Computed values

orthorhombic O3SiSr (P212121) | DFT-HSE06 | electronic permittivity 2.67 | refractive index 1.64 | birefringence 0.009 | reflectance below the gap 0.058 | electronic polarisability 6.08 Å³ per formula unit; vs measured: O3SiSr (monoclinic): refractive index 1.637 (at 589 nm, larger of two listed indices)
trigonal CaCuF6Sr (P-31c) | r2SCAN and HSE06 | electronic permittivity 2.06 | ionic permittivity 5.93 | refractive index 1.44 | birefringence 0.025 | reflectance below the gap 0.032 | electronic polarisability 8.67 Å³ per formula unit
triclinic K2Ni(H2P2O7)2·2H2O (P-1) | r2SCAN+U and HSE06 | electronic permittivity 2.28 | ionic permittivity 3.13 | refractive index 1.51 | birefringence 0.037 | reflectance below the gap 0.041 | electronic polarisability 25.2 Å³ per formula unit
trigonal GeO6SiSn (P312) | DFT-r2SCAN | electronic permittivity 3.84 | ionic permittivity 7.67 | refractive index 1.96 | birefringence 0.033 | reflectance below the gap 0.105 | electronic polarisability 10.0 Å³ per formula unit
LaLuO3 (R-3) | DFT-HSE06 | electronic permittivity 3.87 | refractive index 1.97 | birefringence 0.043 | reflectance below the gap 0.106 | electronic polarisability 9.04 Å³ per formula unit
orthorhombic BaCl2O6 (Fdd2) | DFT-r2SCAN | electronic permittivity 2.52 | ionic permittivity 4.02 | refractive index 1.59 | birefringence 0.057 | reflectance below the gap 0.052 | electronic polarisability 12.3 Å³ per formula unit
TiPoO4 (Cc) | r2SCANh | electronic permittivity 6.57 | lowest optical vibration at Γ 18 cm⁻¹ | highest vibration at Γ, with the longitudinal shift 813 cm⁻¹
monoclinic F5OSn2 (C2/m) | DFT-r2SCAN | electronic permittivity 2.88 | ionic permittivity 10.7 | refractive index 1.70 | birefringence 0.075 | reflectance below the gap 0.067 | electronic polarisability 10.5 Å³ per formula unit
rhombohedral Ga2Mg3Se6 (R3) | r2SCAN and r2SCAN+rVV10 | electronic permittivity 5.23 | ionic permittivity 2.89 | refractive index 2.29 | birefringence 0.016 | reflectance below the gap 0.153 | electronic polarisability 40.0 Å³ per formula unit
MgMnO2 (R-3m) | DFT-HSE06 | electronic permittivity 3.72 | refractive index 1.93 | birefringence 0.015 | reflectance below the gap 0.101 | electronic polarisability 4.61 Å³ per formula unit
triclinic F12MnP2 (P-1) | DFT-HSE06 | electronic permittivity 1.98 | refractive index 1.41 | birefringence 0.010 | reflectance below the gap 0.028 | electronic polarisability 10.0 Å³ per formula unit
orthorhombic Mg3O8Ta2 (Cmce) | DFT-HSE06 | electronic permittivity 3.19 | refractive index 1.79 | birefringence 0.010 | reflectance below the gap 0.080 | electronic polarisability 15.7 Å³ per formula unit